First-principles data

1. Ni<sub>5</sub>O<sub>12</sub>Ti<sub>3</sub> (R3), double counting: following, bands: r2scan, kelvin: 600, wavelength: 633: r2SCAN+DMFT at 600 K with no U on the anions gap of the paramagnet in DMFT's optics 1.2 eV, reflectance at 633 nm by DMFT 19 %, absorption coefficient at 633 nm by DMFT 8.5 per μm, photon energy at which an insulator's absorption reaches 5 per μm by DMFT 1.2 eV, solar absorptance of a 200 nm film by DMFT 70 %